Simulation summary

Hf4CO (#109) by DFT (r2SCAN) -> mean atoms-in-molecules (AIM) charge on Hf 0.99 e, mean atoms-in-molecules (AIM) charge on C -2.42 e, mean atoms-in-molecules (AIM) charge on O -1.53 e
Tl2PaCl7 (#15) by r²SCAN+rVV10 -> mean atoms-in-molecules (AIM) charge on Tl 0.80 e, mean atoms-in-molecules (AIM) charge on Pa 2.67 e, mean atoms-in-molecules (AIM) charge on Cl -0.61 e
Co6Ge2Si (Amm2) by DFT (r2SCAN) -> mean atoms-in-molecules (AIM) charge on Co -0.03 e, mean atoms-in-molecules (AIM) charge on Ge -0.08 e, mean atoms-in-molecules (AIM) charge on Si 0.36 e
Ga2SeS2 (#9) by DFT (r2SCAN) -> mean atoms-in-molecules (AIM) charge on Ga 1.24 e, mean atoms-in-molecules (AIM) charge on Se -0.69 e, mean atoms-in-molecules (AIM) charge on S -0.90 e
Ca2PdAuN (#123) by DFT (r2SCAN) -> mean atoms-in-molecules (AIM) charge on Ca 1.42 e, mean atoms-in-molecules (AIM) charge on Pd -0.15 e, mean atoms-in-molecules (AIM) charge on Au -1.23 e, mean atoms-in-molecules (AIM) charge on N -1.47 e
Mg2Ti2Pt3 (#160) by DFT (r2SCAN) -> mean atoms-in-molecules (AIM) charge on Mg 1.59 e, mean atoms-in-molecules (AIM) charge on Ti 1.55 e, mean atoms-in-molecules (AIM) charge on Pt -2.09 e
LiAgF4 (C2/c) by DFT (r2SCAN) -> mean atoms-in-molecules (AIM) charge on Li 0.92 e, mean atoms-in-molecules (AIM) charge on Ag 1.55 e, mean atoms-in-molecules (AIM) charge on F -0.62 e
Rb3CuMn2Cl9 (C2/m) by r²SCAN+U -> mean atoms-in-molecules (AIM) charge on Rb 0.88 e, mean atoms-in-molecules (AIM) charge on Cu 1.00 e, mean atoms-in-molecules (AIM) charge on Mn 1.48 e, mean atoms-in-molecules (AIM) charge on Cl -0.73 e
PaTi2O6 (#162) by DFT (r2SCAN) -> mean atoms-in-molecules (AIM) charge on Pa 3.05 e, mean atoms-in-molecules (AIM) charge on Ti 2.21 e, mean atoms-in-molecules (AIM) charge on O -1.25 e
NbFe3Ni12 (P4/mmm) by DFT (r2SCAN) -> mean atoms-in-molecules (AIM) charge on Nb 1.27 e, mean atoms-in-molecules (AIM) charge on Fe 0.53 e, mean atoms-in-molecules (AIM) charge on Ni -0.24 e
ordered VI0.5Br2.5 (#1) by r²SCAN+U+rVV10 -> mean atoms-in-molecules (AIM) charge on V 1.58 e, mean atoms-in-molecules (AIM) charge on I -0.42 e, mean atoms-in-molecules (AIM) charge on Br -0.55 e
La2Te5O13 (#2) by r²SCAN+rVV10 -> mean atoms-in-molecules (AIM) charge on La 2.26 e, mean atoms-in-molecules (AIM) charge on Te 2.39 e, mean atoms-in-molecules (AIM) charge on O -1.26 e
Sr2Zn4SnGe3 (#115) by DFT (r2SCAN) -> mean atoms-in-molecules (AIM) charge on Sr 1.39 e, mean atoms-in-molecules (AIM) charge on Zn 0.03 e, mean atoms-in-molecules (AIM) charge on Sn -0.33 e, mean atoms-in-molecules (AIM) charge on Ge -0.86 e
Ni3Al15Ge4 (#229) by DFT (r2SCAN) -> mean atoms-in-molecules (AIM) charge on Ni -4.20 e, mean atoms-in-molecules (AIM) charge on Al 1.41 e, mean atoms-in-molecules (AIM) charge on Ge -2.14 e
Fe3Ni (#123) by DFT (r2SCAN) -> mean atoms-in-molecules (AIM) charge on Fe 0.13 e, mean atoms-in-molecules (AIM) charge on Ni -0.40 e
Ni2RhPt6 (C2/m) by DFT (r2SCAN) -> mean atoms-in-molecules (AIM) charge on Ni 0.52 e, mean atoms-in-molecules (AIM) charge on Rh 0.09 e, mean atoms-in-molecules (AIM) charge on Pt -0.19 e